Computed values

| crystal | space group | system | functional | result |
|---|---|---|---|---|
| HfPd9Sn2 | #123 | neutral Va_Pd defect (site 1 of 4), 24-site supercell | r2SCAN | mean outward NN displacement Δr around the defect -0.037 Å; displacement d_max of the most displaced host atom 0.058 Å |
| YCuS2(100) covered by CuAu3(100) | - | - | r²SCAN+rVV10 | shortest interatomic distance across the interface 2.28 Å; interface dipole potential step ΔV 0.631 eV |